DFT results

We ran r2SCAN+U on silver nickel gold oxide (AgNi2AuO4) (P-6m2) and found that its unit cell volume (8 atoms) is 92.24 Å³.

When Sr4Ag (Pm-3m) is calculated with DFT (LDA), the unit cell volume (Z = 1) is 222.4 Å³.

When Tl2Pt3S4 (Fddd) is calculated with DFT-r2SCAN, the unit cell volume is 1668 Å³ and the number of atoms in the cell is 72.

When tantalum titanium silicide (TaTiSi) (Fmmm) is calculated with DFT-r2SCAN, the unit cell volume is 377.4 Å³ and the number of atoms in the cell is 24.